DFT results

## IrRu4La2B4 (space group #69), Mössbauer hyperfine parameters of 99Ru
r2SCAN results
average isomer shift relative to Ru metal: -0.14 mm/s

## Ru5Zr4Y (space group #123), Mössbauer hyperfine parameters of 99Ru
r2SCAN results
average isomer shift relative to Ru metal: -0.07 mm/s